crystal	space group	functional	result
triclinic Au<sub>2</sub>Pt<sub>2</sub>Pd<sub>5</sub>	No. 2	DFT-r2SCAN	orbital-resolved DOS at E<sub>F</sub> for Pd 4d (eV⁻¹ per Pd atom) 1.32; orbital-resolved DOS at E<sub>F</sub> for Pt 5d (eV⁻¹ per Pt atom) 1.59; orbital-resolved DOS at E<sub>F</sub> for Au 5d (eV⁻¹ per Au atom) 0.34
tetragonal ytterbium tetraboride	No. 127	DFT-r2SCAN	orbital-resolved DOS at E<sub>F</sub> for Yb 5d (eV⁻¹ per Yb atom) 0.20; orbital-resolved DOS at E<sub>F</sub> for Yb 4f (eV⁻¹ per Yb atom) 1.81; orbital-resolved DOS at E<sub>F</sub> for B 2p (eV⁻¹ per B atom) 0.075
orthorhombic In<sub>5</sub>Ni<sub>4</sub>La<sub>2</sub>	No. 69	DFT-r2SCAN	orbital-resolved DOS at E<sub>F</sub> for La 5d (eV⁻¹ per La atom) 0.69; orbital-resolved DOS at E<sub>F</sub> for La 4f (eV⁻¹ per La atom) 0.098; orbital-resolved DOS at E<sub>F</sub> for Ni 3d (eV⁻¹ per Ni atom) 0.67; orbital-resolved DOS at E<sub>F</sub> for In 5s (eV⁻¹ per In atom) 0.048; orbital-resolved DOS at E<sub>F</sub> for In 5p (eV⁻¹ per In atom) 0.44
tetragonal AuLaSb<sub>2</sub>	No. 139	r2SCAN+rVV10	orbital-resolved DOS at E<sub>F</sub> for La 5d (eV⁻¹ per La atom) 0.16; orbital-resolved DOS at E<sub>F</sub> for La 4f (eV⁻¹ per La atom) 0.075; orbital-resolved DOS at E<sub>F</sub> for Au 5d (eV⁻¹ per Au atom) 0.056; orbital-resolved DOS at E<sub>F</sub> for Sb 5s (eV⁻¹ per Sb atom) 0.022; orbital-resolved DOS at E<sub>F</sub> for Sb 5p (eV⁻¹ per Sb atom) 0.28
cubic Ga<sub>6</sub>Pd<sub>7</sub>Zr<sub>4</sub>	No. 229	DFT-r2SCAN	orbital-resolved DOS at E<sub>F</sub> for Zr 4d (eV⁻¹ per Zr atom) 1.12; orbital-resolved DOS at E<sub>F</sub> for Pd 4d (eV⁻¹ per Pd atom) 0.34; orbital-resolved DOS at E<sub>F</sub> for Ga 4s (eV⁻¹ per Ga atom) 0.058; orbital-resolved DOS at E<sub>F</sub> for Ga 4p (eV⁻¹ per Ga atom) 0.21
monoclinic Pt<sub>3</sub>La<sub>6</sub>Te	No. 11	DFT-r2SCAN	orbital-resolved DOS at E<sub>F</sub> for La 5d (eV⁻¹ per La atom) 1.14; orbital-resolved DOS at E<sub>F</sub> for La 4f (eV⁻¹ per La atom) 0.11; orbital-resolved DOS at E<sub>F</sub> for Pt 5d (eV⁻¹ per Pt atom) 0.079; orbital-resolved DOS at E<sub>F</sub> for Te 5s (eV⁻¹ per Te atom) 0.015; orbital-resolved DOS at E<sub>F</sub> for Te 5p (eV⁻¹ per Te atom) 0.083
hexagonal TaAgS<sub>2</sub>	No. 194	DFT-r2SCAN	orbital-resolved DOS at E<sub>F</sub> for Ag 4d (eV⁻¹ per Ag atom) 0.014; orbital-resolved DOS at E<sub>F</sub> for Ta 5d (eV⁻¹ per Ta atom) 0.32; orbital-resolved DOS at E<sub>F</sub> for S 3p (eV⁻¹ per S atom) 0.037
DyCo3P2	Pmmn	DFT-r2SCAN	orbital-resolved DOS at E<sub>F</sub> for Dy 5d (eV⁻¹ per Dy atom) 0.45; orbital-resolved DOS at E<sub>F</sub> for Co 3d (eV⁻¹ per Co atom) 0.53; orbital-resolved DOS at E<sub>F</sub> for P 3p (eV⁻¹ per P atom) 0.17
cubic Ir<sub>3</sub>Co	No. 221	DFT-r2SCAN	orbital-resolved DOS at E<sub>F</sub> for Co 3d (eV⁻¹ per Co atom) 0.87; orbital-resolved DOS at E<sub>F</sub> for Ir 5d (eV⁻¹ per Ir atom) 0.83
tetragonal SnU<sub>2</sub>N<sub>2</sub>	No. 139	DFT-r2SCAN	orbital-resolved DOS at E<sub>F</sub> for U 6d (eV⁻¹ per U atom) 0.19; orbital-resolved DOS at E<sub>F</sub> for U 5f (eV⁻¹ per U atom) 1.84; orbital-resolved DOS at E<sub>F</sub> for Sn 5s (eV⁻¹ per Sn atom) 0.011; orbital-resolved DOS at E<sub>F</sub> for Sn 5p (eV⁻¹ per Sn atom) 0.31; orbital-resolved DOS at E<sub>F</sub> for N 2p (eV⁻¹ per N atom) 0.027
Nb12InSn3	Pmmm	DFT-r2SCAN	orbital-resolved DOS at E<sub>F</sub> for Nb 4d (eV⁻¹ per Nb atom) 1.60; orbital-resolved DOS at E<sub>F</sub> for In 5s (eV⁻¹ per In atom) 0.037; orbital-resolved DOS at E<sub>F</sub> for In 5p (eV⁻¹ per In atom) 0.54; orbital-resolved DOS at E<sub>F</sub> for Sn 5s (eV⁻¹ per Sn atom) 0.036; orbital-resolved DOS at E<sub>F</sub> for Sn 5p (eV⁻¹ per Sn atom) 0.37
tetragonal InPdZr<sub>2</sub>	No. 123	DFT-r2SCAN	orbital-resolved DOS at E<sub>F</sub> for Zr 4d (eV⁻¹ per Zr atom) 1.05; orbital-resolved DOS at E<sub>F</sub> for Pd 4d (eV⁻¹ per Pd atom) 0.29; orbital-resolved DOS at E<sub>F</sub> for In 5s (eV⁻¹ per In atom) 0.015; orbital-resolved DOS at E<sub>F</sub> for In 5p (eV⁻¹ per In atom) 0.14
monoclinic SnZn<sub>2</sub>Au	No. 8	DFT-r2SCAN	orbital-resolved DOS at E<sub>F</sub> for Au 5d (eV⁻¹ per Au atom) 0.073; orbital-resolved DOS at E<sub>F</sub> for Zn 3d (eV⁻¹ per Zn atom) 0.009; orbital-resolved DOS at E<sub>F</sub> for Sn 5s (eV⁻¹ per Sn atom) 0.050; orbital-resolved DOS at E<sub>F</sub> for Sn 5p (eV⁻¹ per Sn atom) 0.53
tetragonal Rh<sub>4</sub>ZrLa<sub>2</sub>Ge<sub>3</sub>	No. 115	DFT-r2SCAN	orbital-resolved DOS at E<sub>F</sub> for La 5d (eV⁻¹ per La atom) 0.52; orbital-resolved DOS at E<sub>F</sub> for La 4f (eV⁻¹ per La atom) 0.075; orbital-resolved DOS at E<sub>F</sub> for Zr 4d (eV⁻¹ per Zr atom) 0.67; orbital-resolved DOS at E<sub>F</sub> for Rh 4d (eV⁻¹ per Rh atom) 0.31; orbital-resolved DOS at E<sub>F</sub> for Ge 4s (eV⁻¹ per Ge atom) 0.028; orbital-resolved DOS at E<sub>F</sub> for Ge 4p (eV⁻¹ per Ge atom) 0.30
Pd4PtAu3	I4/mmm	DFT-r2SCAN	orbital-resolved DOS at E<sub>F</sub> for Pd 4d (eV⁻¹ per Pd atom) 0.80; orbital-resolved DOS at E<sub>F</sub> for Pt 5d (eV⁻¹ per Pt atom) 1.11; orbital-resolved DOS at E<sub>F</sub> for Au 5d (eV⁻¹ per Au atom) 0.18
tetragonal AlNiScN	No. 129	DFT-r2SCAN	orbital-resolved DOS at E<sub>F</sub> for Sc 3d (eV⁻¹ per Sc atom) 0.37; orbital-resolved DOS at E<sub>F</sub> for Ni 3d (eV⁻¹ per Ni atom) 0.56; orbital-resolved DOS at E<sub>F</sub> for Al 3p (eV⁻¹ per Al atom) 0.20; orbital-resolved DOS at E<sub>F</sub> for N 2p (eV⁻¹ per N atom) 0.053